Simulation summary

mullite-type Bi2Fe4O9 by r²SCAN => atomisation energy per atom 4.81 eV/atom